{"formula": "BaZr2Ir3PtAl2", "sg": "P4/nmm", "xc": "r2SCAN meta-GGA", "unit cell volume [Å³]": 351.7, "number of formula units Z": 2}
{"formula": "ZrNI (zirconium nitride iodide)", "sg": "R-3m, #166", "xc": "optB86b-vdW", "volume of the conventional unit cell (hexagonal axes, 18 atoms) [Å³]": 377.6}
{"formula": "Ga2Al3As4Sb", "sg": "Imm2", "xc": "DFT (PBEsol)", "unit cell volume (20 atoms) [Å³]": 480.2}
{"formula": "Na4SnO4 (sodium orthostannate)", "sg": "P-1, #2", "xc": "r²SCANh", "unit cell volume (Z = 2) [Å³]": 265.0}
{"formula": "InGa4P4Sb", "sg": "Cm", "xc": "GFN1-xTB (tight binding)", "unit-cell volume [Å³]": 478.8, "number of formula units Z": 2, "volume per atom [Å³]": 23.94}
{"formula": "famatinite (Cu3SbS4)", "xc": "r²SCAN+D3(BJ)+SOC", "cell volume V (Z = 2) [Å³]": 304.0, "volume per atom [Å³]": 19.00}
{"formula": "AgCoBr3", "sg": "R3c, #161", "xc": "r²SCAN+rVV10", "cell volume (hexagonal axes) [Å³]": 707.7, "number of formula units Z": 6}
{"formula": "TlBiSe2 (thallium bismuth selenide)", "sg": "R-3m, #166", "xc": "r²SCAN+rVV10", "unit cell volume (hexagonal axes, 24 atoms) [Å³]": 717.4}
{"formula": "AgHgF5", "sg": "Immm, #71", "xc": "r2SCAN meta-GGA", "unit cell volume [Å³]": 230.1, "number of formula units Z": 2}
{"formula": "Ni3Sn2Sb2", "sg": "C2/m", "xc": "DFT (PBEsol)", "unit cell volume [Å³]": 248.8, "number of formula units Z": 2}
{"formula": "BaAl3Si", "sg": "I4mm", "xc": "r2SCAN meta-GGA", "unit-cell volume (10 atoms) [Å³]": 224.8}
{"formula": "Ba2Sc4HfZrO12", "sg": "Pm, #6", "xc": "DFT (PBEsol)", "cell volume V [Å³]": 250.7, "number of formula units Z": 1}